DFT results

## GaN, complex of a N interstitial and a substitutional P impurity at the N site
HSE06 hybrid DFT results
remark: P_N–N_i(+3) has rearranged away from the named sites
total spin moment for q = +3: 0 Bohr magnetons

## Ca2Au3Al4Ge (#115)
r2SCAN meta-GGA results
DOS(EF) (with SOC): 0.42 per eV per atom

## FeNi2AuN (P4/mmm)
r2SCAN meta-GGA results
enthalpy of formation: -0.1 eV/atom

## Cs2Zn3GeP4 (#21)
r²SCAN+rVV10 results
ΔE(VB1–VB2): 0.00 eV

## NaPaPuS4 (Imma)
r²SCAN+rVV10 results
cell volume per atom: 28 Å³/atom

## NaLiMgZrSe4 (#10)
r2SCAN meta-GGA results
hole effective mass mh* harmonically averaged over directions: 0.498 m0

## Ni2InS3 (#7)
r2SCAN meta-GGA results
DOS at the Fermi level: 0.19 per eV per atom

## Ca2FeGaO5 (Pnma), (001) surface, ending in 2 O over O, from the bulk band edges
r²SCAN+U results
surface ionization potential (IP): 5.7 eV

## CaNiCuGa (#160)
r2SCAN meta-GGA results
principal EFG component Vzz at the Ga site: 12.8 ×10²¹ V/m²
quadrupole asymmetry parameter for gallium: 0.00
absolute value of eQV_zz/h at the gallium nucleus: 53.1 MHz
highest NQR transition frequency for Ga: 26.5 MHz

## ZrTa2C3 (#164), (10-12) facet
r2SCAN meta-GGA results
γ_surf: 1.7 J/m2

## Pd3IrSe8 (#166)
r²SCAN+rVV10 results
DOS at the Fermi level: 0.35 per eV per atom

## scheelite-type LuVO4
r2SCAN meta-GGA results
average LO phonon energy: 63 meV